Simulation summary

| Crystal | Space group | Method | Result |
|---|---|---|---|
| LaO2 | Amm2 | optB88-vdW | unit-cell volume 188.4 Å³; number of formula units Z 4; volume per atom 15.70 Å³ |
| TlFeVF6 | Imma | PBE+U | conventional cell volume 599.0 Å³; number of formula units Z 4; volume per atom 16.64 Å³ |
| rhombohedral germanium monotelluride | - | optB86b-vdW | unit-cell volume (hexagonal axes) 164.2 Å³; number of formula units Z 3 |
| YMgPdGa | F-43m | r²SCAN | conventional cell volume (Z = 4) 311.8 Å³ |
| Sn2SSe3 | Pmn21 | r2SCAN+D3(BJ) | unit-cell volume (12 atoms) 306.5 Å³; volume per atom 25.54 Å³ |
| Zn3InSnSe2 | R-3m | HSE06 | unit cell volume (hexagonal axes) 436.2 Å³; number of formula units Z 3 |
| NiAgCu2In2 | P3m1 | PBEsol | unit cell volume 90.36 Å³; number of formula units Z 1; volume per atom 15.06 Å³ |
| Mg2Cd | Fm-3m | vdW-DF2 | unit-cell volume (12 atoms) 330.2 Å³ |
| BaAu2Al2 | P4/nmm | rSCAN | unit-cell volume (Z = 2) 226.9 Å³ |
| YNiAg | Pmma | MACE-MPA-0 (machine-learned potential) | conventional cell volume 124.1 Å³; number of atoms in the cell 6 |
| Lu16Zr15HO52(BO3) | Pm | r²SCAN | unit-cell volume (Z = 1) 1361 Å³; volume per atom 15.47 Å³ |
| NaNiTiCl7 | C2/m | PBE | cell volume 1280 Å³; number of atoms in the cell 40 |
| cubic silicon hexaboride | - | r²SCAN | unit cell volume (Z = 1) 70.35 Å³ |
| wurtzite gallium(III) arsenide | P63mc | PBEsol | volume of the conventional unit cell 90.64 Å³; number of formula units Z 2 |
| TaTi3Si2Ge2 | Pmmm | PET-MAD-S 1.6 (machine-learned potential) | conventional cell volume (Z = 1) 123.3 Å³ |
| Ti2Mo3Si4 | P21/c | r²SCAN | volume of the unit cell (18 atoms) 263.9 Å³ |
| Cs2KInCl4 | Cm | HSE06 | unit cell volume 629.8 Å³; number of formula units Z 2 |
| rhombohedral lanthanum aluminum oxide | - | PET-MAD-S 1.6 (machine-learned potential) | volume of the unit cell (hexagonal axes, Z = 6) 324.0 Å³ |
| Y2Cu2Ga | C2/c | MACE-MPA-0 (machine-learned potential) | conventional cell volume (Z = 4) 399.3 Å³ |
| Ca2PdZnP2 | P-6m2 | MACE-MPA-0 (machine-learned potential) | unit cell volume (Z = 1) 121.3 Å³; volume per atom 20.21 Å³ |
| Li3Lu2ScPt3Pb3 | Imm2 | HSE06 | cell volume V (Z = 2) 444.6 Å³; volume per atom 18.52 Å³ |
| Y4P3Se | I4/mmm | PBEsol | conventional cell volume 355.6 Å³; number of formula units Z 2 |
| Cd2SSe | Amm2 | r2SCAN+rVV10 | conventional cell volume (8 atoms) 186.1 Å³ |
| Na2SrCu3Sb3 | P63/mcm | r2SCAN+rVV10 | volume of the unit cell (18 atoms) 446.8 Å³; volume per atom 24.82 Å³ |
| L21 AuAgZn2 | - | vdW-DF-cx | volume of the conventional unit cell (16 atoms) 245.5 Å³; volume per atom 15.34 Å³ |
| TaFeGa5 | P4/mmm | PET-OMat-S (machine-learned potential) | unit cell volume 110.2 Å³; number of atoms in the cell 7 |
| Au5Ag | P4/mmm | r2SCAN+rVV10 | volume of the conventional unit cell (6 atoms) 103.0 Å³ |
| monoclinic nitrogen dioxide | - | PET-MAD-S 1.6+D3(BJ) (machine-learned potential) | unit cell volume (Z = 4) 154.2 Å³ |
| Zr4InGa | C2/m | vdW-DF3-opt1 | unit cell volume 250.0 Å³; number of formula units Z 2 |
| half-Heusler HoNiBi | - | PBE | unit cell volume (12 atoms) 270.1 Å³; volume per atom 22.51 Å³ |
| Ga2Al2As3Sb | Cmm2 | GFN1-xTB (tight binding) | cell volume 382.5 Å³; number of formula units Z 2 |
| Y3Pd | Pnma | r²SCAN | cell volume V 452.2 Å³; number of formula units Z 4; volume per atom 28.26 Å³ |